DFT results

When LaSiI [P-3m1, trigonal] is calculated with r2SCAN, the unit-cell volume (6 atoms) is 190.1 Å³.
When BaMgCu [P4/nmm, tetragonal] is calculated with PBEsol, the unit cell volume is 169.6 Å³ and the number of formula units Z is 2.
We ran r2SCAN on Mg2SeS [P-4m2, tetragonal] and found that its volume of the unit cell (4 atoms) is 97.72 Å³.
We ran SevenNet-0 (machine-learned potential) on NbPt2Al [P4/mmm, tetragonal] and found that its volume of the unit cell (Z = 1) is 62.74 Å³ and its volume per atom is 15.68 Å³.